DFT results

Within a calculation of the electrons' pair interaction (RPA screening on LDA's bands, with Morel-Anderson retardation), Th2ReTc2Al [#63] is found to have a Coulomb repulsion μ* for phonons of 25 meV of 0.13.